DFT results

formula & space group & method & refractive index at long wavelengths & electronic permittivity & birefringence at long wavelengths & birefringence at 589 nm & onset of direct absorption at 1 per μm [eV] & computed onset above band gap [eV] \\
\hline
hexagonal ordered HfI$_{1.5}$Br$_{1.5}$ & P$\bar{6}$2m, hexagonal & r2SCAN+rVV10 shifted to the HSE06 gap & 2.95 & 8.71 & 1.910 & 1.550 & 1.05 & 0.44 \\